Calculated properties

When ordered Hf0.5Zr0.5SSe (P2/m, no. 10) is calculated with r2SCAN+D3(BJ), the unit cell volume (6 atoms) is 144.0 Å³.